First-principles data

| formula | symmetry | case | functional | remark | result |
|---|---|---|---|---|---|
| ordered Cd0.6Zn0.4S0.2Te0.8 | No. 8 | - | HSE06 | - | formation energy -0.6 eV atom⁻¹ |
| SrAuGa3 | No. 107 | - | r²SCAN | - | N(EF) with SOC 0.34 per eV per atom |
| RbHfSe2F | No. 11 | - | r2SCAN+rVV10 | - | average Bader volume of Rb 26.9 Å^3; average Bader volume of Hf 12.6 Å^3; average Bader volume of Se 37.1 Å^3; average Bader volume of F 16.5 Å^3 |
| TiTeSe4 | No. 74 | p-type transport | r2SCAN+SOC | The undoped crystal's own electrons and holes change the coefficient by 10 μV/K or more up to 10¹⁸ per cm³ at 300 K, up to 10¹⁹ at 600 K and up to 10²⁰ at 900 K, and the second set's often at heavier doping and lower temperature too. Those values hang on the gap, and on giving electrons and holes the same relaxation time. r2SCAN usually makes a gap too narrow. HSE06 gives these bands a gap of 0.45 eV | Seebeck coefficient (1e+18 cm⁻³ doping, 900 K) 99 μV K⁻¹; Seebeck coefficient (1e+19 cm⁻³ doping, 900 K) 122 μV K⁻¹; Seebeck coefficient (1e+20 cm⁻³ doping, 900 K) 162 μV K⁻¹; Seebeck coefficient (1e+21 cm⁻³ doping, 900 K) 87 μV K⁻¹ |
| Rh5IrGa6 | No. 71 | - | r²SCAN | - | plasma frequency 4.83 eV; Fermi velocity vF (rms) 5.86 ×10⁵ m/s; interconnect figure of merit ρλ 15.3 ×10⁻¹⁶ Ω m²; minimum plasma energy ħω_p 4.82 eV; maximum plasma energy ħω_p 4.85 eV; ρ × λ (best axis) 14.6 ×10⁻¹⁶ Ω m² |
| SnVMoS6 | No. 156 | under 1 GPa pressure | r2SCAN+rVV10 | - | net spin moment 0.1 Bohr magnetons per atom |
| β-Ga2O3(001)–Ru interface | - | - | r²SCAN | - | areal energy density of the interface 2.50 J/m^2 |
| CsKCaCl4 | I4mm | - | r2SCAN+rVV10 | - | number of electrons in occupied 5p states per Cs atom 6.0; band center ε_5p − E_VBM of occupied Cs states -5.90 eV; number of electrons in occupied 3p states per K atom 6.0; band center ε_3p − E_VBM of occupied K states -11.67 eV; number of electrons in occupied 3p states per Cl atom 5.8; band center ε_3p − E_VBM of occupied Cl states -0.92 eV |